DFT results

[DFT (r2SCAN)] LaIr2Ge2 [P4/nmm]: conventional cell volume (10 atoms) = 187.0 Å³, volume per atom = 18.70 Å³
[DFT (r2SCAN)] Y2ScPt6Pd3 [C2/m]: conventional cell volume = 401.0 Å³, number of formula units Z = 2
[DFT (r2SCAN)] Sr2CuO3 [Immm]: conventional cell volume = 173.6 Å³, number of atoms in the cell = 12
[AM05+U] Ba2SnTiO6 [P4/mmm]: conventional cell volume = 135.7 Å³, number of atoms in the cell = 10